Computed values

We ran rev-vdW-DF2 on Li4(O2)F2 (space group P63/mmc) and found that its formation enthalpy is -2.29 eV/atom.
We ran r2SCAN+rVV10 on BaLaAs2S6 (space group P2_1/c, monoclinic) and found that its single-crystal elastic constant C46 is 0.7 GPa.
When InNpO4 (space group Cmmm) is calculated with r2SCAN+U, the shortest Np–O distance is 2.05 Å and the shortest In–O distance is 2.12 Å.
We ran GGA-PBEsol on Ti2Ag (space group I4/mmm) and found that its lowest zone-center optical phonon frequency (negative if imaginary) is 131.6 cm^-1.
When Cs2CdF5 (space group P4/mmm, tetragonal) is calculated with r²SCAN, the ε″ (interband, 3 eV) is 0.00 and the ε″ (interband, 5 eV) is 0.00.
When K2TlRhBr6 (space group R-3, rhombohedral) is calculated with r2SCAN+rVV10, the principal component of the electric field gradient at the rhodium site is -0.81 ×10²¹ V/m², the asymmetry parameter of the electric field gradient at Rh is 0.00, the principal component of the electric field gradient at the bromine site is 39.0 ×10²¹ V/m², the asymmetry parameter of the electric field gradient at Br is 0.01, the absolute value of eQV_zz/h at the bromine nucleus is 291 MHz and the highest-frequency Br NQR line is 146 MHz.
When MgO (100) on a SnTe (100) substrate is calculated with r2SCAN+rVV10 with HSE06 band edges, the valence band step from SnTe to MgO is -2.64 eV and the conduction band step from SnTe to MgO is 3.80 eV.
We ran r2SCAN with HSE06 band edges on Zr substituting for La (ZrLa) in La2Hf2O7 pyrochlore and found that its PL FWHM (300 K, hole capture, initial charge 0) is 0.57 eV.
When MgHfZn4 (space group P6/mmm, hexagonal) is calculated with r²SCAN, the avg. Bader vol. (Mg) is 6.5 Å^3, the avg. Bader vol. (Hf) is 15.6 Å^3 and the avg. Bader vol. (Zn) is 19.3 Å^3.
When InGa2N2As (space group P3m1, trigonal) (under 15 GPa pressure) is calculated with OFR2, the mean atomic volume is 14.5 Å³/atom.
We ran HISS on V4TaC5 (space group I4/m, tetragonal) and found that its electronic density of states near the Fermi level (within about 0.2 eV) is 0.397 states/eV per atom.
We ran HSE on KAcPdO3 (space group C2/m) and found that its calculated electronic band gap is 1.96 eV.
We ran HSE06, as a correction to r2SCAN+rVV10 on the (111) surface plane of BaSn2O3 (space group C2/c, monoclinic) and found that its surface IP_HSE06 is 3.96 eV and its surface electron affinity χ calculated with HSE06 is 2.31 eV.
We ran r2SCAN with HSE06 band edges on H at an interstitial site (H(i)) in BaBiSbO6 (space group P-31c, trigonal) (μ_i fixed by the host's decomposition phases) (remark: further charges may be stable) and found that its defect formation energy of the +1 charge state for E_F at the valence band edge is -1.66 eV and its defect formation energy of the -1 charge state for E_F at the valence band edge is 4.07 eV.
We ran HSE06+SOC on hole transport in Ba3Se2S (space group P-3m1, trigonal) and found that its thermopower at 900 K for a doping level of 1e+18 cm⁻³ is 729 μV K⁻¹, its thermopower at 900 K for a doping level of 1e+19 cm⁻³ is 531 μV K⁻¹, its thermopower at 900 K for a doping level of 1e+20 cm⁻³ is 336 μV K⁻¹ and its thermopower at 900 K for a doping level of 1e+21 cm⁻³ is 162 μV K⁻¹.
We ran GGA-PBEsol on Y5Hf3N8 (space group R-3m, rhombohedral) and found that its modulus of rigidity (G) is 156 GPa and its elastic modulus (E) is 376 GPa.